Computed values

At the LDA+U level, HfSi2GeO8 (P-1) shows a me* of 0.50 mₑ.

According to r2SCAN+rVV10, Lu3InSe6 (P21/m) has a net magnetization of 0.0 μ_B/atom.

At the r2SCAN+D3(BJ)-ATM level, a neutral vacancy on the Ga sublattice in GaAlS3 (R3c) (pure-element reservoirs, 40-atom supercell) (remark: doubtful: it includes the strain energy of another functional's geometry) shows a defect formation enthalpy ΔHf of 5.2 eV.

At the r2SCAN+U level, MnFeO4 (Pmn2_1) shows a largest local moment of 3.33 μ_B, a volume magnetization μ0M of 0.00 T and a lowest energy among non-FM spin configurations, referenced to FM of -29.7 meV per magnetic atom.

At the r²SCAN level, LiLuSn2N4 (P2/m) shows a volume of 12 Å³ per atom.

At the PBE level, BaAuGe (P6_3/mmc) shows a mass density of 7.83 g/cm^3, a ΔE vs. competing phases of -5 meV per atom, an E_coh of 3.55 eV per atom and a D(EF) of 0.97 per eV per atom.

Experiment gives LaRh2Ge2 (I4/mmm) a = 4.184, c = 10.541 Å (CeAl2Ga2 type). At the r²SCAN level, LaRh2Ge2 (I4/mmm) shows a mass density of 8.711 g/cm^3, a mean NN distance of 2.624 Å, an a of 4.192 Å, a unit-cell edge length c of 10.63 Å and a mean distance d_avg of the 16 nearest atoms from the La site of 3.323 Å.

According to HSE06, CsAlH2 (Cmcm) has a theoretical smallest direct gap of 1.39 eV.

At the PBE+D3(BJ) level, a sheet of ZrSn2S6 (C2/m) (2-layer) shows a cleaving energy of 0.3 J m⁻².

At the PET-OMat-S (machine-learned potential) level, AuGa2 (Fm-3m) (+3% biaxial strain in the (001) plane, other dimensions held) shows a strain energy Es of 17.59 meV per atom and a mean in-plane normal stress in the tension-positive convention of 3.798 GPa.

According to r²SCAN, Cr4ReB3 (I4/mcm) has a Young's modulus of 392 GPa.

According to PBE, CuMnSeBr (P4/nmm) has a net magnetization of 0.0 μ_B/atom.

According to r2SCAN+rVV10, KSbO2 (C2/c) has a mass density of 4.43 g/cm^3, a ΔE vs. competing phases of -34 meV per atom and an E_coh of 4.05 eV per atom.

At the PBE+rVV10L level, h-BN (P63/mmc) (-4.5% biaxial strain in the (0001) plane) (remark: doubtful) shows a directionally averaged hole effective mass (harmonic mean) of 0.866 mₑ.

At the r2SCAN+rVV10 level, half-Heusler ScRhTe shows an enthalpy of formation of -1.2 eV per atom.

At the r²SCAN level, the (100) LaRhGe3 surface (I4mm) (6.7 Å thick layer) shows an electron work function of 4.0 eV.